DFT results

Q: What does PBEsol give for Au1 Cu1 Sn2 (Pnnm)?
A: The unit cell volume (8 atoms) is 163.7 Å³.

Q: What does r²SCAN give for Li2 Mg3 Si2 (R3m)?
A: The volume of the conventional unit cell (hexagonal axes, 21 atoms) is 383.9 Å³.

Task: estimate the r2SCAN+U result for Ni3Co4O9 (Imm2).
Answer: volume of the unit cell (32 atoms) 306.2 Å³

Q: What does r2SCAN+rVV10 give for K2 Sn1 Te3 (Cmce)?
A: The unit cell volume is 1715 Å³, the number of atoms in the cell is 48 and the volume per atom is 35.72 Å³.

Task: estimate the MACE-MPA-0 (machine-learned potential) result for Ba1 Co4 In1 O7 (F-43m).
Answer: unit cell volume 717.9 Å³, number of atoms in the cell 52 and volume per atom 13.81 Å³

Task: estimate the r²SCAN result for silicon monoxide (C2).
Answer: cell volume V 2381 Å³, number of atoms in the cell 160 and volume per atom 14.88 Å³

Q: What does PET-OMAD-S (machine-learned potential) give for C1 N1 Ti1 V1 (R3m)?
A: The unit-cell volume (hexagonal axes, 12 atoms) is 108.8 Å³.

Q: What does r²SCAN give for AgInSeTe (R3m)?
A: The unit cell volume (hexagonal axes, Z = 3) is 375.6 Å³.

Task: estimate the PET-OMat-S (machine-learned potential) result for RbNiCl3 (P63/mmc).
Answer: conventional cell volume 257.1 Å³, number of atoms in the cell 10 and volume per atom 25.71 Å³

Q: What does r²SCAN give for NbVMo2B4 (Amm2)?
A: The unit cell volume is 164.1 Å³, the number of atoms in the cell is 16 and the volume per atom is 10.26 Å³.

Task: estimate the r²SCAN result for Ga1 N3 Sr3 (P63/m).
Answer: unit-cell volume (Z = 2) 268.4 Å³

Task: estimate the r2SCAN+rVV10 result for Al1 Ga1 Ni1 S4 (P4122).
Answer: unit cell volume 487.5 Å³ and number of formula units Z 4